{"formula": "barium magnesium zinc germanide (BaMg₂Zn₂Ge₂)", "sg": "R-3m", "xc": "DFT-r2SCAN", "shear modulus [GPa]": 26.8, "Young's modulus [GPa]": 68.1, "Poisson ratio": 0.27, "density [g/cm³]": 5.03, "hydrostatic bulk modulus [GPa]": 49.3, "universal anisotropy index": 1.9}
{"formula": "Au3TaSe4", "sg": "P-43m", "xc": "r²SCAN+rVV10", "shear modulus [GPa]": 16.4, "Young's modulus [GPa]": 42.5, "Poisson ratio": 0.30, "density [g/cm³]": 8.31, "hydrostatic bulk modulus [GPa]": 34.9, "universal anisotropy index": 0.48}
{"formula": "Co3Ge4", "sg": "C2/m", "xc": "DFT-r2SCAN", "shear modulus [GPa]": 67.2, "Young's modulus [GPa]": 172, "Poisson ratio": 0.28, "density [g/cm³]": 7.90, "hydrostatic bulk modulus [GPa]": 131, "universal anisotropy index": 0.90}
{"formula": "intermetallic Zr₁₀Ga₃Bi₃", "sg": "P-62m", "xc": "DFT-r2SCAN", "shear modulus [GPa]": 53.7, "Young's modulus [GPa]": 139, "Poisson ratio": 0.29, "density [g/cm³]": 8.24, "hydrostatic bulk modulus [GPa]": 110, "universal anisotropy index": 0.28}
{"formula": "intermetallic Ti₃Pt₂Zn₂", "sg": "Cmmm", "xc": "DFT-r2SCAN", "shear modulus [GPa]": 84.0, "Young's modulus [GPa]": 215, "Poisson ratio": 0.28, "density [g/cm³]": 10.4, "hydrostatic bulk modulus [GPa]": 164, "universal anisotropy index": 0.96}
{"formula": "barium gadolinium indium selenide (Ba₂GdInSe₅)", "sg": "Cmc2₁", "xc": "r²SCAN+rVV10", "shear modulus [GPa]": 22.7, "Young's modulus [GPa]": 57.3, "Poisson ratio": 0.26, "density [g/cm³]": 5.81, "hydrostatic bulk modulus [GPa]": 39.4, "universal anisotropy index": 0.53}
{"formula": "intermetallic ScZrZn₂Ga₂", "sg": "P-3m1", "xc": "DFT-r2SCAN", "shear modulus [GPa]": 80.0, "Young's modulus [GPa]": 191, "Poisson ratio": 0.20, "density [g/cm³]": 6.57, "hydrostatic bulk modulus [GPa]": 104, "universal anisotropy index": 0.21}
{"formula": "ScIn2F6", "sg": "P-1", "xc": "DFT-r2SCAN", "shear modulus [GPa]": 21.9, "Young's modulus [GPa]": 54.7, "Poisson ratio": 0.25, "density [g/cm³]": 4.61, "hydrostatic bulk modulus [GPa]": 32.4, "universal anisotropy index": 3.8}